{"compound": "Cu3Sn", "space_group": "P63/mmc", "system": "dilute Ga solute", "method": "r²SCAN", "remark": "it replaces Sn", "heat of solution at saturation [eV]": 0.08, "change of volume [Å³ per solute atom]": -7.0}
{"compound": "VPd4Cu", "space_group": "Pmmm", "method": "r²SCAN", "resistivity times mean free path along worst axis [×10⁻¹⁶ Ω m²]": 18.7}
{"compound": "NaLaIn2Cl6", "space_group": "R3", "method": "PBEsol", "remark": "without LO-TO splitting", "highest zone-center phonon frequency [cm⁻¹]": 251}
{"compound": "Sr5Ta4O15", "space_group": "P-3c1", "method": "r²SCAN", "energy above hull [meV/atom]": 0.0, "cohesive energy [eV/atom]": 6.80, "density [g/cm³]": 7.27, "formation energy with spin-orbit coupling [eV/atom]": -3.326}
{"compound": "ScAgSn", "space_group": "P6_3mc", "method": "HSE06", "density of states within about 0.2 eV of the Fermi level [states/eV per atom]": 0.144}
{"compound": "LaNiI", "space_group": "P-3m1", "method": "r²SCAN+rVV10", "energy above hull [meV/atom]": 31, "cohesive energy [eV/atom]": 4.49, "density [g/cm³]": 6.12, "formation energy with spin-orbit coupling [eV/atom]": -0.958}
{"compound": "Fd-3m La2Hf2O7(110) on P63/mmc Ti(0001)", "method": "r²SCAN+rVV10", "remark": "this method missed its lab check", "electronic permittivity of the film along the normal": 4.34}
{"compound": "H5As3O10", "space_group": "P-1", "system": "holes", "method": "HSE06 with spin–orbit coupling", "remark": "The holes are so heavy that they may hop rather than move in bands, which the calculation assumes", "Seebeck coefficient at 300 K (doping 1e+18 per cm³) [μV/K]": 754, "Seebeck coefficient at 300 K (doping 1e+19 per cm³) [μV/K]": 556, "Seebeck coefficient at 300 K (doping 1e+20 per cm³) [μV/K]": 358, "Seebeck coefficient at 300 K (doping 1e+21 per cm³) [μV/K]": 162}